{"formula": "ZnAu₂Cu", "sg": "P4/mmm", "xc": "DFT-r2SCAN", "ħω_p [eV]": 8.96, "rms band velocity at the Fermi level [×10⁵ m/s]": 13.2, "resistivity–mean free path product (ρλ) [×10⁻¹⁶ Ω m²]": 8.19, "lowest free-carrier plasma energy [eV]": 8.92, "largest principal value of ωp [eV]": 9.05, "ρλ along the most favorable axis [×10⁻¹⁶ Ω m²]": 8.14}
{"formula": "Li₄P₃", "sg": "Pnma", "xc": "DFT-r2SCAN", "ħω_p [eV]": 2.37, "rms band velocity at the Fermi level [×10⁵ m/s]": 6.04, "resistivity–mean free path product (ρλ) [×10⁻¹⁶ Ω m²]": 53.1, "lowest free-carrier plasma energy [eV]": 0.65, "largest principal value of ωp [eV]": 3.98, "ρλ along the most favorable axis [×10⁻¹⁶ Ω m²]": 18.9}